tetragonal NiAgAl (#99)
functional: r2SCAN
cell volume (12 atoms): 163.6 Å³

B4PNSb2 (R3m)
functional: r2SCAN
cell volume (hexagonal axes): 326.6 Å³
number of atoms in the cell: 24

monoclinic CuAs2O6 (#12)
functional: r2SCAN+U+rVV10
cell volume (18 atoms): 176.2 Å³

Heusler MnNi2Sb (#225)
functional: RPBE
cell volume (16 atoms): 234.1 Å³
volume per atom: 14.63 Å³

hexagonal YZr3 (#187)
functional: PBEsol
cell volume (Z = 1): 96.39 Å³

Y2FeSi2 (C2/m)
functional: r2SCAN
cell volume: 389.2 Å³
number of formula units Z: 4
volume per atom: 19.46 Å³

orthorhombic NH4InSeS (#24)
functional: r2SCAN+rVV10
cell volume: 514.9 Å³
number of formula units Z: 4

orthorhombic InB2P3 (#42)
functional: rVV10
cell volume: 475.1 Å³
number of formula units Z: 4

LiNbO3-type ZnGeO3 (R3c)
functional: MS-B86bl
cell volume (hexagonal axes, 30 atoms): 293.0 Å³

hexagonal LiFe6P4 (#187)
functional: LDA
remark: doubtful: it relaxed to a cell whose proportions differ from the given one's by over 8%
cell volume (Z = 1): 117.9 Å³

α-lithium iron phosphate
functional: MS2
cell volume: 287.8 Å³
number of formula units Z: 4

tetragonal Ba3SnTi2O9 (#123)
functional: CHGNet 0.3.0 (machine-learned potential)
cell volume (15 atoms): 205.1 Å³

tetragonal Cd4SSe2Te (#115)
functional: PET-OMAD-S (machine-learned potential)
cell volume (8 atoms): 229.2 Å³

MoPt (Pmma)
functional: MEAM (force field)
cell volume: 59.22 Å³
number of atoms in the cell: 4

Cs8Mg32Sb3As21 (P4mm)
functional: r2SCAN
cell volume: 1777 Å³
number of formula units Z: 1

orthorhombic HOF (#19)
functional: PET-OMat-S+D3(BJ) (machine-learned potential)
cell volume (12 atoms): 124.4 Å³

triclinic Rb7Na4AgCe4F24 (#1)
functional: r2SCAN+U
cell volume: 733.2 Å³
number of atoms in the cell: 40

hexagonal Ti5Ge (#189)
functional: MACE-MPA-0 (machine-learned potential)
cell volume: 98.32 Å³
number of formula units Z: 1

tetragonal Cs2AlH5 (#123)
functional: PET-MAD-S 1.6 (machine-learned potential)
cell volume: 160.1 Å³
number of atoms in the cell: 8

Mg2Zn5STe6 (R3m)
functional: PBE
cell volume (hexagonal axes, 42 atoms): 1237 Å³

Ti2MoAl5 (Pmmm)
functional: r2SCAN
cell volume: 123.9 Å³
number of atoms in the cell: 8
volume per atom: 15.49 Å³

rhombohedral SrAl2As2O7 (#155)
functional: r2SCAN
cell volume (hexagonal axes, 36 atoms): 553.3 Å³
volume per atom: 15.37 Å³

hexagonal Sc3Y2GaN6 (#187)
functional: PBEsol
cell volume: 169.9 Å³
number of formula units Z: 1

hcp Nb (P63/mmc)
functional: LAK
cell volume: 39.66 Å³
number of atoms in the cell: 2
volume per atom: 19.83 Å³